formula & space group & method & result \\
\hline
Rb2Li3GaO4 & Ibam & r2SCAN & electrons per atom (filled shells, O 2p) 5.3; band centre from the valence band top (filled shells, O 2p) -1.12 eV \\
Hf$_{2}$AuAl$_{3}$ & R$\bar{3}$m & r2SCAN & electrons per atom (filled shells, Hf 5d) 3.2; band centre from the Fermi level (filled shells, Hf 5d) -1.82 eV; electrons per atom (filled shells, Au 5d) 9.5; band centre from the Fermi level (filled shells, Au 5d) -6.06 eV; electrons per atom (filled shells, Al 3p) 2.4; band centre from the Fermi level (filled shells, Al 3p) -3.76 eV \\
FeGeF6 & P-1 & r²SCAN+U & electrons per atom (filled shells, Fe 3d) 6.1; band centre from the valence band top (filled shells, Fe 3d) -3.29 eV; electrons per atom (filled shells, Ge 4s) 0.5; band centre from the valence band top (filled shells, Ge 4s) -10.38 eV; electrons per atom (filled shells, Ge 4p) 0.7; band centre from the valence band top (filled shells, Ge 4p) -7.52 eV \\
Sr$_{3}$GeCl$_{2}$ & Immm & r²SCAN+rVV10 & electrons per atom (filled shells, Ge 4s) 1.7; band centre from the valence band top (filled shells, Ge 4s) -7.42 eV; electrons per atom (filled shells, Ge 4p) 4.5; band centre from the valence band top (filled shells, Ge 4p) -1.11 eV; electrons per atom (filled shells, Cl 3p) 5.8; band centre from the valence band top (filled shells, Cl 3p) -6.54 eV \\
CaCuO(AsO4) & P212121 & r2SCAN & electrons per atom (filled shells, Cu 3d) 9.0; band centre from the valence band top (filled shells, Cu 3d) -2.85 eV; electrons per atom (filled shells, As 4s) 0.5; band centre from the valence band top (filled shells, As 4s) -8.77 eV; electrons per atom (filled shells, As 4p) 1.2; band centre from the valence band top (filled shells, As 4p) -5.06 eV \\
In11Te16 & P-4m2 & r²SCAN+rVV10 & electrons per atom (filled shells, In 5s) 1.1; band centre from the Fermi level (filled shells, In 5s) -6.38 eV; electrons per atom (filled shells, In 5p) 1.8; electrons per atom (filled shells, Te 5s) 1.7; band centre from the Fermi level (filled shells, Te 5s) -11.42 eV; electrons per atom (filled shells, Te 5p) 4.3 \\
Pd$_{5}$Te & C2/m & r2SCAN & electrons per atom (filled shells, Pd 4d) 9.3; band centre from the Fermi level (filled shells, Pd 4d) -2.58 eV; electrons per atom (filled shells, Te 5s) 1.7; band centre from the Fermi level (filled shells, Te 5s) -12.76 eV; electrons per atom (filled shells, Te 5p) 3.8; band centre from the Fermi level (filled shells, Te 5p) -5.54 eV \\
Y8PtSe4S3 & R-3m & r2SCAN & electrons per atom (filled shells, Y 4d) 2.1; electrons per atom (filled shells, Pt 5d) 8.9; band centre from the Fermi level (filled shells, Pt 5d) -3.90 eV; electrons per atom (filled shells, Se 4p) 4.7; band centre from the Fermi level (filled shells, Se 4p) -4.84 eV; electrons per atom (filled shells, S 3p) 4.7 \\
Rb$_{4}$PaU$_{3}$S$_{12}$ & Im$\bar{3}$m & r²SCAN+rVV10 & electrons per atom (filled shells, Rb 4p) 6.0; band centre from the valence band top (filled shells, Rb 4p) -10.13 eV; electrons per atom (filled shells, Pa 6d) 2.8; electrons per atom (filled shells, Pa 5f) 1.7; band centre from the valence band top (filled shells, Pa 5f) -1.65 eV; electrons per atom (filled shells, U 6d) 2.7 \\
BaSr$_{3}$Ti$_{4}$O$_{12}$ & I4mm & r2SCAN & electrons per atom (filled shells, Ba 5p) 5.9; band centre from the valence band top (filled shells, Ba 5p) -10.19 eV; electrons per atom (filled shells, Ti 3d) 2.0; band centre from the valence band top (filled shells, Ti 3d) -3.30 eV; electrons per atom (filled shells, O 2p) 5.1; band centre from the valence band top (filled shells, O 2p) -2.27 eV \\
C$_{14}$H$_{16}$N$_{2}$S$_{4}$ & C2/c & r²SCAN+rVV10 & electrons per atom (filled shells, S 3p) 3.9; band centre from the valence band top (filled shells, S 3p) -2.78 eV \\
Na3PtRh3O8 & R-3m & r2SCAN & electrons per atom (filled shells, Pt 5d) 7.7; band centre from the valence band top (filled shells, Pt 5d) -4.33 eV; electrons per atom (filled shells, Rh 4d) 7.3; band centre from the valence band top (filled shells, Rh 4d) -2.25 eV; electrons per atom (filled shells, O 2p) 4.9; band centre from the valence band top (filled shells, O 2p) -4.42 eV \\
ZrCr$_{3}$ & R$\bar{3}$m & r2SCAN & electrons per atom (filled shells, Zr 4d) 3.0; band centre from the Fermi level (filled shells, Zr 4d) -1.63 eV; electrons per atom (filled shells, Cr 3d) 5.1; band centre from the Fermi level (filled shells, Cr 3d) -2.04 eV \\
Ra2PbTeO6 & Fm-3m & r2SCAN & electrons per atom (filled shells, Pb 6s) 1.8; band centre from the valence band top (filled shells, Pb 6s) -5.46 eV; electrons per atom (filled shells, Pb 6p) 1.0; band centre from the valence band top (filled shells, Pb 6p) -4.68 eV; electrons per atom (filled shells, Te 5s) 0.7; band centre from the valence band top (filled shells, Te 5s) -9.83 eV \\
ZnNiTiO(PO4)2 & Pnma & r²SCAN+U & electrons per atom (filled shells, P 3p) 1.0; band centre from the valence band top (filled shells, P 3p) -5.57 eV; electrons per atom (filled shells, O 2p) 5.0; band centre from the valence band top (filled shells, O 2p) -3.22 eV \\
C$_{5}$HBrClN$_{3}$S & P2$_{1}$/c & r²SCAN+rVV10 & electrons per atom (filled shells, C 2p) 2.5; band centre from the valence band top (filled shells, C 2p) -5.58 eV; electrons per atom (filled shells, H 1s) 0.7; band centre from the valence band top (filled shells, H 1s) -5.84 eV; electrons per atom (filled shells, N 2p) 3.6; band centre from the valence band top (filled shells, N 2p) -3.87 eV \\
In$_{3}$GaO$_{6}$ & Cmc2$_{1}$ & r2SCAN & electrons per atom (filled shells, Ga 4p) 0.7; band centre from the valence band top (filled shells, Ga 4p) -3.55 eV; electrons per atom (filled shells, O 2p) 4.9; band centre from the valence band top (filled shells, O 2p) -2.42 eV \\
TcSO$_{6}$F & P2$_{1}$/c & r²SCAN+rVV10 & electrons per atom (filled shells, F 2p) 5.4; band centre from the valence band top (filled shells, F 2p) -5.06 eV \\
Sr$_{4}$Zr$_{4}$O$_{11}$ & P1 & r2SCAN & electrons per atom (filled shells, Zr 4d) 1.9; band centre from the valence band top (filled shells, Zr 4d) -6.05 eV; electrons per atom (filled shells, O 2p) 5.1; band centre from the valence band top (filled shells, O 2p) -5.26 eV \\
Y$_{2}$Ni$_{3}$AgSn$_{4}$ & P$\bar{4}$m2 & r2SCAN & electrons per atom (filled shells, Y 4d) 2.1; band centre from the Fermi level (filled shells, Y 4d) -2.29 eV; electrons per atom (filled shells, Ni 3d) 9.0; band centre from the Fermi level (filled shells, Ni 3d) -1.86 eV; electrons per atom (filled shells, Ag 4d) 9.7; band centre from the Fermi level (filled shells, Ag 4d) -5.58 eV \\
UPd2Si2 & I4/mmm & r2SCAN & electrons per atom (filled shells, Si 3p) 2.8; band centre from the Fermi level (filled shells, Si 3p) -3.51 eV \\
cubic Laves phase YbFe2 & Fd-3m & r2SCAN & electrons per atom (filled shells, Yb 5d) 2.3; band centre from the Fermi level (filled shells, Yb 5d) -2.44 eV; electrons per atom (filled shells, Yb 4f) 13.6; band centre from the Fermi level (filled shells, Yb 4f) -0.47 eV; electrons per atom (filled shells, Fe 3d) 6.7; band centre from the Fermi level (filled shells, Fe 3d) -2.67 eV \\
Ta$_{14}$NbRu & Cmmm & r2SCAN & electrons per atom (filled shells, Ta 5d) 4.0; band centre from the Fermi level (filled shells, Ta 5d) -1.82 eV; electrons per atom (filled shells, Nb 4d) 4.4; band centre from the Fermi level (filled shells, Nb 4d) -1.77 eV; electrons per atom (filled shells, Ru 4d) 7.2; band centre from the Fermi level (filled shells, Ru 4d) -2.75 eV \\
K$_{2}$Na$_{2}$Sm$_{4}$Nb$_{2}$O$_{13}$ & C2/c & r2SCAN & electrons per atom (filled shells, K 3p) 6.0; band centre from the valence band top (filled shells, K 3p) -12.43 eV; electrons per atom (filled shells, Sm 5d) 1.2; band centre from the valence band top (filled shells, Sm 5d) -2.10 eV; electrons per atom (filled shells, Nb 4d) 2.6; band centre from the valence band top (filled shells, Nb 4d) -3.36 eV \\
C$_{9}$H$_{12}$N$_{2}$O$_{5}$ & P2$_{1}$ & r²SCAN+rVV10 & electrons per atom (filled shells, C 2p) 2.5; band centre from the valence band top (filled shells, C 2p) -4.83 eV; electrons per atom (filled shells, H 1s) 0.6; band centre from the valence band top (filled shells, H 1s) -5.17 eV; electrons per atom (filled shells, O 2p) 4.7; band centre from the valence band top (filled shells, O 2p) -3.09 eV \\
K$_{5}$O$_{2}$Cl & I4/mcm & r2SCAN & electrons per atom (filled shells, K 3p) 6.0; band centre from the valence band top (filled shells, K 3p) -13.78 eV; electrons per atom (filled shells, O 2p) 5.4; band centre from the valence band top (filled shells, O 2p) -0.39 eV; electrons per atom (filled shells, Cl 3p) 5.8; band centre from the valence band top (filled shells, Cl 3p) -4.27 eV \\
LaMgAl$_{11}$O$_{19}$ (lanthanum magnesium hexaluminate) & P6$_{3}$mc & r2SCAN & electrons per atom (filled shells, O 2p) 5.2; band centre from the valence band top (filled shells, O 2p) -2.48 eV \\
Cr$_{3}$Rh$_{4}$Ir & I4/mmm & r2SCAN & electrons per atom (filled shells, Cr 3d) 4.9; band centre from the Fermi level (filled shells, Cr 3d) -2.04 eV; electrons per atom (filled shells, Rh 4d) 8.2; band centre from the Fermi level (filled shells, Rh 4d) -3.00 eV; electrons per atom (filled shells, Ir 5d) 7.8; band centre from the Fermi level (filled shells, Ir 5d) -3.55 eV \\
La$_{3}$Pt$_{4}$Al$_{2}$ & C2/m & r2SCAN & electrons per atom (filled shells, La 5d) 2.1; band centre from the Fermi level (filled shells, La 5d) -2.86 eV; electrons per atom (filled shells, La 4f) 0.2; band centre from the Fermi level (filled shells, La 4f) -2.39 eV; electrons per atom (filled shells, Pt 5d) 9.0; band centre from the Fermi level (filled shells, Pt 5d) -3.52 eV \\
LaRhGa$_{4}$Ge$_{2}$ & P4/mmm & r2SCAN & electrons per atom (filled shells, Ge 4p) 2.7; band centre from the Fermi level (filled shells, Ge 4p) -3.89 eV \\
Ho$_{4}$FeGa$_{12}$ & Im$\bar{3}$m & r2SCAN & electrons per atom (filled shells, Ga 4p) 2.0; band centre from the Fermi level (filled shells, Ga 4p) -3.47 eV \\
CaGa$_{2}$Br$_{4}$ & C2/m & r²SCAN+rVV10 & electrons per atom (filled shells, Ga 4s) 1.8; band centre from the valence band top (filled shells, Ga 4s) -3.31 eV; electrons per atom (filled shells, Ga 4p) 1.0; electrons per atom (filled shells, Br 4p) 5.5; band centre from the valence band top (filled shells, Br 4p) -2.39 eV \\